Calculated properties

Formula  Space group  Method  Result
Nb6Co16Si7 G phase  -  DFT-PBE  conventional cell volume 1401 Å³; number of formula units Z 4
Ti3PtS8  P-3m1, #164  r2SCAN+D3(BJ)  conventional cell volume (12 atoms) 229.5 Å³